Calculated properties

Within DFT (r2SCAN), CLa2Te (space group #166) is found to have a magnetic moment of 0.00 μB per formula unit.
Within DFT (r2SCAN), dinickel boride (space group #64) is found to have a magnetic moment of 0.00 μB per formula unit.
Cs2F6FeTl (space group #225) was studied in DFT-PBE (remark: other calculations of this phase find no net moment), where its magnetic moment equals 5.0 μB per formula unit.
Ag4Zr5 (space group #139) was studied in DFT (r2SCAN), where its magnetic moment equals 0.00 μB per formula unit.
AlBCaO4 (space group #82) was studied in DFT-PBE, where its magnetic moment equals 0.00 μB per formula unit.
Within r2SCAN+rVV10, Ag2CdS3SeSi (space group #8) is found to have a magnetic moment of 0.00 μB per formula unit.
Within DFT (r2SCAN), In2O7V2 (space group #12) is found to have a magnetic moment of 0.00 μB per formula unit.
Within r2SCAN+rVV10, Br12La7Os (space group #148) is found to have a magnetic moment of 1.0 μB per formula unit.